crystal, space group, method, result
ZrMn₃CoCu, "R3m, no. 160", SevenNet-l3i5 (machine-learned potential), "conventional cell volume (hexagonal axes, 18 atoms) 231.2 Å³"
Gd₃NCl₆, "P1̄, no. 2", r2SCAN meta-GGA, conventional cell volume (20 atoms) 486.6 Å³; volume per atom 24.33 Å³
MoSi2-type Zr₂Pd, "I4/mmm, no. 139", optB88-vdW, conventional cell volume (6 atoms) 121.7 Å³
K₁₀Mg₄Ge₄S₁₇, "P4̄b2, no. 117", HSE06 hybrid DFT, conventional cell volume 1972 Å³; number of atoms in the cell 70
Ag3BiO4, Amm2, MACE-MPA-0 (machine-learned potential), conventional cell volume 260.1 Å³; number of formula units Z 2
Ba₂Al₃GaSe₈, "Pm, no. 6", N12, conventional cell volume 398.4 Å³; number of atoms in the cell 14; volume per atom 28.46 Å³
B₄P₂AsSb, "P3m1, no. 156", GFN1-xTB (tight binding), conventional cell volume 106.9 Å³; number of formula units Z 1; volume per atom 13.37 Å³
ZnSc6S4, Cmcm, r2SCAN meta-GGA, conventional cell volume (Z = 4) 828.5 Å³
α-manganese telluride, -, r²SCAN+rVV10, conventional cell volume (Z = 2) 96.52 Å³
BaZnS₂, "Pnma, no. 62", r2SCAN meta-GGA, conventional cell volume 397.8 Å³; number of atoms in the cell 16; volume per atom 24.86 Å³
CuPt-ordered InGaP₂, -, GGA-PBE, "conventional cell volume (hexagonal axes, 12 atoms) 284.4 Å³"
wurtzite magnesium telluride, -, PET-MAD-S 1.6 (machine-learned potential), conventional cell volume 135.3 Å³; number of atoms in the cell 4; volume per atom 33.82 Å³
CdSnBiSb, "I2₁2₁2₁, no. 24", PET-MAD-S 1.6 (machine-learned potential), conventional cell volume 583.4 Å³; number of formula units Z 4
BaIn₂O₄, "Fd3̄m, no. 227", r2SCAN meta-GGA, conventional cell volume 899.9 Å³; number of formula units Z 8; volume per atom 16.07 Å³
C₄H₆N₆O₃, "C2/c, no. 15", r²SCAN+D3(BJ), conventional cell volume 713.0 Å³; number of formula units Z 4
HfW, "Cmmm, no. 65", DFT-LDA, conventional cell volume 69.18 Å³; number of atoms in the cell 4
CsK3H4, I4/mmm, r²SCAN+D3(BJ), conventional cell volume 396.9 Å³; number of formula units Z 2
HfGe3Zr4N2, Fmmm, HSE03, conventional cell volume 700.3 Å³; number of atoms in the cell 40; volume per atom 17.51 Å³
PaSiN₃, "Pnma, no. 62", r2SCAN meta-GGA, conventional cell volume 203.2 Å³; number of formula units Z 4; volume per atom 10.16 Å³
cubic perovskite SrNbO3, Pm-3m, GGA-PBE, conventional cell volume 67.01 Å³; number of atoms in the cell 5; volume per atom 13.40 Å³
TiPt₃Sb₅, "P1, no. 1", r²SCAN+rVV10, conventional cell volume (Z = 8) 1596 Å³; volume per atom 22.16 Å³
K₃AgZn₂Se₄, "Cm, no. 8", GGA-PBEsol, conventional cell volume 533.5 Å³; number of atoms in the cell 20
CuZn₂AlS₄, "I4̄2m, no. 121", r²SCAN+rVV10, conventional cell volume 300.3 Å³; number of atoms in the cell 16
Gd₆NpO₁₂, "R3̄, no. 148", r²SCAN+U, conventional cell volume (hexagonal axes) 832.8 Å³; number of atoms in the cell 57